First-principles data

Task: estimate the DFT-r2SCAN result for W2Mn3Fe (space group P63/mmc).
Answer: cell volume 155.9 Å³, number of formula units Z 2 and volume per atom 12.99 Å³

Task: estimate the MACE-MPA-0 (machine-learned potential) result for Rb₂KIn₃Sb₂ (space group No. 166).
Answer: unit cell volume (hexagonal axes, 24 atoms) 903.1 Å³

Q: What does HSEsol give for Ba₂₄Mo₈O₄₇S (space group No. 1)?
A: The cell volume V is 1282 Å³, the number of formula units Z is 1 and the volume per atom is 16.03 Å³.

Task: estimate the MACE-MPA-0 (machine-learned potential) result for CuS (space group P42/mmc).
Answer: volume of the conventional unit cell (Z = 2) 72.11 Å³

Task: estimate the r²SCAN+rVV10 result for LuOCl (space group No. 12).
Answer: conventional cell volume (12 atoms) 225.5 Å³

Task: estimate the DFT-PBEsol result for α-Ti₂O₃.
Answer: conventional cell volume (hexagonal axes, Z = 6) 306.0 Å³

Task: estimate the DFT-r2SCAN result for LaGa₃Al (space group No. 107).
Answer: unit cell volume (Z = 2) 207.0 Å³

Task: estimate the PBE+U result for Eu₂RuSi₃ (space group No. 191).
Answer: unit cell volume 266.5 Å³ and number of atoms in the cell 12

Task: estimate the MACE-MPA-0 (machine-learned potential) result for BeO (space group Fm-3m).
Answer: unit cell volume 48.80 Å³ and number of formula units Z 4

Task: estimate the r²SCAN+rVV10 result for KCd₄P₃ (space group No. 166).
Answer: cell volume (hexagonal axes) 577.2 Å³ and number of formula units Z 3

Q: What does DFT-PBE give for Ba2ZnSb2 (space group Ibam)?
A: The unit cell volume is 729.2 Å³ and the number of formula units Z is 4.

Task: estimate the DFT-PBE result for ZrSiC₂ (space group No. 160).
Answer: unit cell volume (hexagonal axes) 161.4 Å³ and number of atoms in the cell 12

Task: estimate the DFT-r2SCAN result for RbAlF₄ (space group No. 46).
Answer: cell volume (72 atoms) 1048 Å³

Task: estimate the DFT-HSE06 result for CaMgRh₂N₂ (space group No. 69).
Answer: unit cell volume 691.1 Å³ and number of atoms in the cell 48

Task: estimate the SevenNet-0 (machine-learned potential) result for InAlAsP (space group No. 6).
Answer: cell volume V 197.5 Å³ and number of formula units Z 2

Task: estimate the PET-OMAD-S+D3(BJ) (machine-learned potential) result for Au₂CdSiTe₄ (space group No. 121).
Answer: unit cell volume 469.1 Å³, number of atoms in the cell 16 and volume per atom 29.32 Å³